First-principles data

Within r2SCAN meta-GGA, LiSr₂SiO₄F [P2₁/m, no. 11] is found to have an electron mass (along b) of 0.45 m_e, an electron mass (at 3° from the normal to the bc plane) of 0.50 m_e and an electron mass (at 3° from c) of 0.54 m_e. Within r²SCAN+U, LiFeP₃O₉ [P2₁2₁2₁, no. 19] is found to have an electron mass (along b) of 28 m_e. Within r2SCAN meta-GGA, CaAl2O4 [P21/m] is found to have an electron mass (along a) of 0.96 m_e, an electron mass (along b) of 1.0 m_e and an electron mass (normal to the ab plane) of 10 m_e. TlSbF₆ [R3̄m, no. 166] was studied in r2SCAN meta-GGA, where its electron mass (in the ab plane) equals 0.88 m_e and its electron mass (along c) equals 1.3 m_e. Within r2SCAN meta-GGA, Ca₂ZnWO₆ [C2/m, no. 12] is found to have an electron mass (along b) of 1.1 m_e, an electron mass (at 12° from c) of 5.8 m_e and an electron mass (at 12° from the normal to the bc plane) of 8.6 m_e. Within r2SCAN meta-GGA, SrInPuO6 [P-31c] is found to have an electron mass (in the ab plane) of 6.0 m_e and an electron mass (along c) of 20 m_e. CsSrMoF₆ [Imma, no. 74] was studied in r²SCAN+U, where its electron mass (along a) equals 0.57 m_e, its electron mass (along c) equals 3.4 m_e and its electron mass (along b) equals 5.8 m_e. Cm2Ta2O7Cl2 [C2/m] was studied in r2SCAN meta-GGA, where its electron mass (along b) equals 1.2 m_e, its electron mass (along c) equals 6.9 m_e and its electron mass (normal to the bc plane) equals 47 m_e.